TlGaSb2O8 (Cmmm)
functional: DFT (r2SCAN)
heat of formation: -1.47 eV atom⁻¹

tetragonal BaCuAsS4 (I-4)
functional: r²SCAN and r²SCAN+rVV10
ε_inf: 6.37
ε_ion: 4.32
real part of the refractive index: 2.52
Δn: 0.184
reflectance in the transparent region below the gap: 0.187
electronic polarisability: 28.2 Å³ per formula unit

cubic Cu3SbS4 (P-43m), ε_[111] = +2.4%, uniaxial
functional: DFT-PBEsol
lowest q = 0 optical phonon frequency ν_opt (minus sign if imaginary): 71.09 1/cm

MgZr(SO4)3 (R3c)
functional: DFT (r2SCAN)
mean Bader basin volume V_Bader of Mg: 4.6 Å3
mean Bader basin volume V_Bader of Zr: 10.2 Å3
mean Bader basin volume V_Bader of S: 3.4 Å3
mean Bader basin volume V_Bader of O: 16.6 Å3

rhombohedral B5Bi2As2Sb (R3m), +1% isotropic strain within the (0001) plane
functional: DFT (r2SCAN)
lowest q = 0 optical phonon frequency ν_opt (minus sign if imaginary): 51.69 1/cm

rhombohedral Ti6VZn3Al18 (R-3)
functional: DFT (r2SCAN)
volume: 15.2 Å³ per atom

amorphous Si92Zr8 oxynitride with 84% N
functional: r²SCAN+rVV10
remark: a learned potential made the glass
dens.: 3.19 g cm⁻³

rhombohedral InGa5Sb6 (R3), -2% isotropic strain within the (0001) plane
functional: DFT (r2SCAN)
lowest q = 0 optical phonon frequency ν_opt (minus sign if imaginary): 38.99 1/cm

CoNi12Li3 (P4/mmm)
functional: DFT (r2SCAN)
C13: 135.9 GPa
C33: 207.3 GPa
C44: 114.8 GPa
max. atomic spin moment ms: 2.095 μ_B
Poisson's ratio (Voigt–Reuss–Hill average): 0.300
longitudinal wave speed cL in a polycrystal: 5.806 km s⁻¹

orthorhombic SrO4I2 (Ccce)
functional: HSE06+D3
lowest q = 0 optical phonon frequency ν_opt (minus sign if imaginary): 40.78 1/cm

tetragonal Pd6FeCoAg4 (I4/mmm)
functional: DFT-PBEsol
remark: not the ground state
bulk modulus K: 167 GPa

trigonal Cs3BaCd2Cl9 (P-3m1)
functional: r²SCAN+rVV10
shortest Cd–Cl distance: 2.58 angstrom
shortest Ba–Cl distance: 2.95 angstrom
shortest Cs–Cl distance: 3.67 angstrom

orthorhombic V4Mo2MnFe (Pmm2)
functional: vdW-DF
remark: doubtful: it includes the strain energy of another functional's geometry
enthalpy of mixing ΔH_mix from the Pmma end members V2MoMn and V2MoFe: 10.11 meV per atom

Ca2AuO2Cl (R-3m), +2% biaxial strain in the (0001) plane
functional: HSE06+BSE
binding energy E_bind of the lowest momentum-direct exciton: 0.748 eV
optical gap (lowest bright exciton): 3.411 eV
n(589 nm) with excitonic effects: 2.175

orthorhombic LaPdCuAl5 (Imm2)
functional: DFT (r2SCAN)
La 5d partial density of states at the Fermi level per eV per La atom: 0.57
La 4f partial density of states at the Fermi level per eV per La atom: 0.10
Pd 4d partial density of states at the Fermi level per eV per Pd atom: 0.12
Cu 3d partial density of states at the Fermi level per eV per Cu atom: 0.090
Al 3p partial density of states at the Fermi level per eV per Al atom: 0.24

orthorhombic MoGe2(100)/tetragonal BAsO4(100) interface
functional: r²SCAN+rVV10
d_min (film–substrate): 1.93 angstrom
interface dipole: -0.727 eV

rhombohedral CaPd2Ga (R-3m)
functional: DFT (r2SCAN)
volume: 19.9 Å³ per atom

tetragonal Sc2MgIr5B2 (P4/mbm), Mössbauer hyperfine parameters of 193Ir
functional: DFT (r2SCAN)
mean isomer shift δ with respect to metallic iridium: 0.02 mm/s

SrLaNiRuO6 (Pc)
functional: r²SCAN+U
bulk modulus divided by modulus of rigidity: 2.26
longitudinal speed of sound: 6.23 km s⁻¹
shear sound velocity: 3.29 km s⁻¹
average sound velocity: 3.68 km s⁻¹
Debye temperature θD: 476 K
minimum lattice thermal conductivity κ_min: 1.3 W m⁻¹ K⁻¹

tetragonal HgIrLi2 (I4/mmm)
functional: AM05
electronic density of states near the Fermi level (within about 0.2 eV): 0.395 states/eV per atom

orthorhombic Cu2Au2Si (Fmm2)
functional: DFT (r2SCAN)
DOS at the Fermi level (SOC included): 0.14 per eV per atom

hexagonal BaSb (P-62m), mobile electrons
functional: r²SCAN + spin-orbit coupling
remark: The undoped crystal's own electrons and holes change the coefficient by 10 μV/K or more up to 10¹⁹ per cm³ at 600 K and up to 10¹⁹ at 900 K, and the second set's often at heavier doping and lower temperature too. Those values hang on the gap, and on giving electrons and holes the same relaxation time. r2SCAN usually makes a gap too narrow. HSE06 gives these bands a gap of 0.50 eV
largest ratio of power factor to scattering time at 300 K with a thermopower of at least 100 μV/K in magnitude: 12 ×10¹⁰ W/(m K² s)
largest ratio of power factor to scattering time at 600 K with a thermopower of at least 100 μV/K in magnitude: 46 ×10¹⁰ W/(m K² s)

MoCo2B4 (Immm)
functional: DFT (r2SCAN)
electrical resistivity at 300 K: 11.0 uOhm cm

tetragonal Nb2MoRu5B2 (P4/mbm)
functional: DFT (r2SCAN)
volume: 13.1 Å³ per atom